First-principles data

Compound; Space group; Functional; Result
AgPbBiSe3; P21/m; r²SCAN+rVV10; unit-cell volume (12 atoms) 318.4 Å³
rock-salt ZrN; Fm-3m; SevenNet-l3i5 (machine-learned potential); "unit-cell volume 98.27 Å³; number of atoms in the cell 8"
triclinic Li₃NiMn₃O₈; P1̄, #2; r²SCAN+U; "unit-cell volume (Z = 1) 140.5 Å³; volume per atom 9.370 Å³"
cubic perovskite KCaH₃; -; r2SCAN; unit-cell volume (5 atoms) 88.35 Å³
orthorhombic SrIr; Pnma, #62; r2SCAN; "unit-cell volume (Z = 4) 223.2 Å³; volume per atom 27.90 Å³"
Ba2Si3Ge; C222; SevenNet-0 (machine-learned potential); unit-cell volume (24 atoms) 644.8 Å³
orthorhombic Hf₄ZrC₂N₃; Imm2, #44; PBE; "unit-cell volume 243.1 Å³; number of atoms in the cell 20"
YHfPdCu; F-43m; PBEsol; "unit-cell volume 299.1 Å³; number of formula units Z 4"
orthorhombic TaMnNi₅Rh; Pmmm, #47; MS1; "unit-cell volume (Z = 1) 95.91 Å³; volume per atom 11.99 Å³"
cubic ZrRhCuSn; F4̄3m, #216; HSE06; "unit-cell volume (16 atoms) 266.5 Å³; volume per atom 16.66 Å³"
orthorhombic Sc₄AsSe₃; Cmmm, #65; LDA; unit-cell volume (Z = 2) 307.7 Å³
tetragonal NaBH₄S₄; I4̄, #82; r2SCAN; unit-cell volume (Z = 2) 364.0 Å³
hexagonal Zr₃AuAl₃Si₂; P6̄2m, #189; r2SCAN; "unit-cell volume 156.1 Å³; number of atoms in the cell 9"
CaAg2Sn3; P6/mmm; PBEsol; unit-cell volume (6 atoms) 151.1 Å³
triclinic Cu₂ZnGeTeSe₃; P1, #1; PBEsol; "unit-cell volume (Z = 1) 180.9 Å³; volume per atom 22.61 Å³"
L10 PdPt; P4/mmm, #123; PBEsol; "unit-cell volume 29.47 Å³; number of atoms in the cell 2"
rhombohedral LaLuP₂; R3̄m, #166; MACE-MPA-0 (machine-learned potential); "unit-cell volume (hexagonal axes) 289.5 Å³; number of atoms in the cell 12"
orthorhombic BaSrZr₂O₆; Imm2, #44; r²SCAN+rVV10; "unit-cell volume 286.1 Å³; number of formula units Z 2"
cubic Mg₄Pd₄GeSb₃; P4̄3m, #215; r²SCAN+rVV10; "unit-cell volume 239.9 Å³; number of formula units Z 1"
zinc-blende HgSe; F4̄3m, #216; PBEsol; "unit-cell volume (8 atoms) 232.1 Å³; volume per atom 29.02 Å³"
trigonal LaSnSbSe₆; P312, #149; r2SCAN; "unit-cell volume 264.8 Å³; number of atoms in the cell 9"
cubic K₇LiS₄; P4̄3m, #215; PET-OMAD-S (machine-learned potential); "unit-cell volume 370.2 Å³; number of formula units Z 1"
MnVO4; Cmmm; MACE-MPA-0 (machine-learned potential); "unit-cell volume 130.0 Å³; number of atoms in the cell 12"
rhombohedral SrLaBiZrO₆; R3, #146; BLYP; "unit-cell volume (hexagonal axes) 513.8 Å³; number of atoms in the cell 30"
TiSnWO7; C2; r²SCAN+rVV10; "unit-cell volume (40 atoms) 455.6 Å³; volume per atom 11.39 Å³"
tetragonal CdIn₂Se₄; I4̄2m, #121; HSE06+D3; "unit-cell volume (28 atoms) 769.4 Å³; volume per atom 27.48 Å³"
hexagonal Ta₄ZnC₂S; P6̄m2, #187; PBEsol; "unit-cell volume 109.0 Å³; number of formula units Z 1; volume per atom 13.62 Å³"
tetragonal Be₄Si; I4/m, #87; r2SCAN; "unit-cell volume 95.40 Å³; number of atoms in the cell 10"
Sc3In2N5; R-3m; PET-OMat-S+D3(BJ) (machine-learned potential); "unit-cell volume (hexagonal axes) 354.2 Å³; number of formula units Z 3"
tetragonal Li₂CaSn₂; I4/mmm, #139; PBE; "unit-cell volume 245.9 Å³; number of atoms in the cell 10"
tetragonal Ba₃Nb₄O₁₃; P4/mmm, #123; r2SCAN; "unit-cell volume 334.4 Å³; number of atoms in the cell 20; volume per atom 16.72 Å³"
tetragonal BaZnGaSn₂; I4̄m2, #119; PET-MAD-S 1.6 (machine-learned potential); "unit-cell volume 269.2 Å³; number of atoms in the cell 10"